First-principles data

| crystal | space group | case | theory | remark | result |
|---|---|---|---|---|---|
| orthorhombic Zr3PdS | Cmcm | - | DFT (r2SCAN) | - | ε2 at 0.5 eV excluding the intraband (Drude) term 64; ε2 at 0.75 eV excluding the intraband (Drude) term 42; ε2 at 1 eV excluding the intraband (Drude) term 31; ε2 at 1.25 eV excluding the intraband (Drude) term 34; ε2 at 1.5 eV excluding the intraband (Drude) term 30; ε2 at 2 eV excluding the intraband (Drude) term 20 |
| TlHg2UF6 | Fm-3m | - | hybrid DFT (HSE06) | - | calculated Eg 2.81 eV |
| 1L MoSSe (S side down) supported on Sb(01-12) | - | - | r²SCAN+rVV10 with HSE06 band edges | this method failed a lab check: a barrier's change between two contacts, against spectra | barrier height ΦBn 0.245 eV; barrier height ΦBp 1.703 eV |
| (1 3 1) monoclinic HfZrO surface | P2_1/c | HfZrO-terminated, with HfZrO beneath | DFT (r2SCAN) | - | E_surf 2.02 J m-2 |